DFT results

Task: estimate the r2SCAN meta-GGA result for Y₆GaSe₃S₂ (C2/m, no. 12).
Answer: minimum yttrium–gallium bond distance d_min 2.79 Å, minimum yttrium–sulfur bond distance d_min 2.80 Å and minimum yttrium–selenium bond distance d_min 2.92 Å

Q: What does r2SCAN meta-GGA give for La5Ru19P12 (P-62m)?
A: The shear modulus G is 90.8 GPa, the tensile modulus is 238 GPa, the Poisson's ratio (μ) is 0.31, the mass density is 8.92 g/cm^3, the bulk modulus (K) is 206 GPa and the AU is 0.28.

Task: estimate the r²SCAN+rVV10 with HSE06 band edges result for a vanadium atom occupying a Na lattice site in RbNaS (P4/nmm, no. 129) (in the growth that favours it most) (remark: further charges may be stable).
Answer: formation energy in the +4 charge state with the Fermi level at the valence band maximum -2.04 eV, formation energy in the +3 charge state with the Fermi level at the valence band maximum -2.78 eV, formation energy in the +2 charge state with the Fermi level at the valence band maximum -2.81 eV, formation energy in the +1 charge state with the Fermi level at the valence band maximum -1.12 eV and formation energy in the 0 charge state with the Fermi level at the valence band maximum 2.05 eV

Q: What does HSE06+D3(BJ) give for Bi₃SbO₄F₄ (Cm, no. 8) (remark: doubtful)?
A: The hole effective mass mh* harmonically averaged over directions is 3.690 m0.

Q: What does r2SCAN meta-GGA give for La₂Pd₄InAs₃ (P-4m2, no. 115)?
A: The interband contribution to ε2 at 0.5 eV is 80, the interband contribution to ε2 at 0.75 eV is 36, the interband contribution to ε2 at 1 eV is 25, the interband contribution to ε2 at 1.25 eV is 16, the interband contribution to ε2 at 1.5 eV is 17 and the interband contribution to ε2 at 2 eV is 16.

Q: What does PET-OMat-S (machine-learned potential) give for Cu₃Te₂ (R32, no. 155) (remark: without LO-TO splitting)?
A: The top zone-centre optical mode is 194 cm⁻¹.

Task: estimate the r2SCAN meta-GGA result for AgInW₂O₈ (P2/c, no. 13).
Answer: ε(0) 14

Task: estimate the r²SCAN+rVV10 result for SrLa₂AlN (P4/mmm, no. 123).
Answer: ΔEf -0.8 eV/atom

Q: What does r²SCAN+U+rVV10 give for VO(OH)₂ (C2/c, no. 15) (at 300 K)?
A: The κL along a in a single 100 nm grain is 9.5 W m-1 K-1, the lattice contribution to the thermal conductivity along b within one grain of size 100 nm is 14 W m-1 K-1 and the grain-interior phonon thermal conductivity parallel to c at 100 nm grain size is 17 W m-1 K-1.

Task: estimate the r2SCAN meta-GGA result for a neutral Fe vacancy in Hf₂Mn₃Fe (R-3m, no. 166) (Fe-rich).
Answer: energy of formation with atoms fixed at their unrelaxed positions 2.35 eV and variation of the total magnetic moment 0.3 Bohr magnetons

Q: What does HSE06 hybrid DFT give for a neutral Ga vacancy in Mg₅Ga₄Al₄ (P-1, no. 2) (26-atom cell, from the pure elements) (remark: doubtful: it includes the strain energy of another functional's geometry)?
A: The defect formation energy is 0.9 eV.

Q: What does r2SCAN meta-GGA give for alpha-HIO₃ (remark: signs depend on the cell's orientation)?
A: The second-harmonic generation coefficient d14 is 6.63 pm/V.

Task: estimate the GGA-PBEsol result for ordered Cs₀.₅Rb₁.₅Cd₂OTe₂ (P1, no. 1).
Answer: ΔEf -0.9 eV/atom

Q: What does r²SCAN with HSE06 band edges give for a Lu self-interstitial in LuBi₃O₆ (R-3, no. 148) (in the growth that favours it most) (remark: further charges may be stable)?
A: The ΔHf (EF = E_VBM + Eg/2) is 2.13 eV.

Task: estimate the r2SCAN meta-GGA result for Mg₆Se₅S (C2/m, no. 12).
Answer: atomic volume 20 Å³/atom

Task: estimate the HSE06 hybrid DFT result for the H–vacancy complex (Hᵢ–V_{O}) in wurtzite ZnO (P6₃mc, no. 186) (remark: the atom fills the vacancy; shallow levels aren't counted).
Answer: q_min (most negative stable charge) 1 e

Q: What does r2SCAN meta-GGA give for MgCoGe (Pnma, no. 62)?
A: The largest atomic magnetic moment is 0.83 Bohr magnetons, the saturation magnetization is 0.00 T, the absolute spin polarisation at the Fermi level is 0.00 % and the energy of the lowest non-ferromagnetic order relative to the ferromagnetic state is -18.3 meV per magnetic atom.

Task: estimate the r²SCAN and r²SCAN+rVV10 result for SrSc₂Te₄ (Pnma, no. 62).
Answer: maximum polar-mode LO frequency ωLO 258 cm⁻¹

Task: estimate the HSE06 hybrid DFT result for Ta₂O₃Br₃ (Amm2, no. 38).
Answer: ΔEf -2.0 eV/atom

Task: estimate the r2SCAN meta-GGA result for Ag2ZnTiTe4 (I-42m).
Answer: mass density 5.65 g/cm^3, decomposition energy ΔEd (compound minus competing phases) 98 meV/atom and cohesive energy 3.01 eV/atom

Q: What does HSE06 hybrid DFT give for Tl2SrZrSe4 (P2/m)?
A: The calculated smallest valence-to-conduction band separation at the same k-point is 0.55 eV, the calculated Eg^SOC is 0.51 eV and the calculated minimum direct band gap with spin-orbit coupling is 0.51 eV.

Q: What does strained cells' levels (r²SCAN, without spin-orbit coupling) give for BaMg₂P₂ (P-3m1, no. 164)?
A: The electron DP constant is 3.4 eV.

Q: What does r²SCAN+rVV10 give for cinnabar-type HgTe?
A: The highest phonon frequency ω_max is 180 cm⁻¹, the highest longitudinal-optic mode frequency at the Brillouin zone centre is 176 cm⁻¹, the ⟨ωph⟩ is 80 cm⁻¹, the Debye temperature ΘD based on the mean phonon frequency ⟨ω⟩ is 154 K, the width of the largest phonon bandgap is 26 cm⁻¹ and the ZPVE is 15.0 meV/atom.
In experiments on HgTe (F-43m), the zone-centre LO phonon is 4.17 THz, or 139 cm⁻¹ and the Debye temperature is 141.5 K.

Q: What does GGA-PBEsol give for Hf6Os5Hg (P4/mmm)?
A: The mass density is 17.69 g/cm^3 and the DOS at the Fermi level is 0.40 per eV per atom.